Crystal	Symmetry	System	Theory	Remark	Formation energy [eV/atom]	experiment
Au$_2$GeMoO$_6$	P$\bar{4}$	-	r2SCAN meta-GGA	-	-1.27	-
LaVN$_2$	P3$_1$21	-	DFT-LDA	doubtful: it includes the strain energy of another functional's geometry	-1.56	-
CaZrSb$_2$	R3m	-	r2SCAN+rVV10	-	-0.93	-
Ca2CrO4	C2	-	r2SCAN+U	-	-2.83	-
C$_4$H$_3$BrClN$_3$	P2$_1$/c	-	r2SCAN+rVV10	-	-0.07	-
ZnIn$_2$SnP$_4$	I$\bar{4}$	-	r2SCANh	-	-0.34	-
HfMnPt$_6$	P4/mmm	-	r2SCAN meta-GGA	-	-0.84	-
Sn2TiSe6	C2/m	-	rev-vdW-DF2	-	-0.54	-
monoclinic cobalt diantimonide	P2$_1$/c	spin-paired calculation	r2SCAN+rVV10	-	-0.11	CoSb2 (P21/c): formation enthalpy -13 kcal/mol (single crystal, 298 K)
Sr3La2Pt4Zn2	P-3m1	-	r2SCAN+rVV10	-	-0.77	-
LaPdSn	Pnma	-	r2SCAN meta-GGA	-	-0.97	-
Ca$_2$PdZn$_6$	P$\bar{3}$m1	-	r2SCAN meta-GGA	-	-0.35	-